First-principles data

Q: What does HSE06 give for orthorhombic CoGd$_2$BaO$_5$ (space group Immm)?
A: The largest sphere-integrated Gd moment magnitude is 6.87 μB and the largest sphere-integrated Co moment magnitude is 2.48 μB.

Q: What does HSE06 give for tetragonal ordered Sc$_{0.2}$In$_{0.8}$N (space group I4/m)?
A: The atomic volume is 12.3 Å3/atom.

Q: What does r²SCAN+rVV10 shifted to the HSE06 gap give for U(BH4)4 (space group Cmcm)?
A: The direct-transition absorption onset at α = 1 × 10⁴ cm⁻¹ is 3.10 eV, the calculated onset energy in excess of the band gap E$_g$ is 0.05 eV, the direct-transition absorption onset at α = 10 × 10⁴ cm⁻¹ is 3.24 eV, the coefficient of direct absorption for 589 nm light is 0.00 per μm and the ideal solar cell efficiency for a 0.5 μm thick absorber with direct absorption only is 2.9 %.

Task: estimate the PBEsol result for orthorhombic GeSi$_5$ (space group C222) (biaxially strained by -1.5% in the (001) plane).
Answer: calculated E$_g$ (direct) 0.373 eV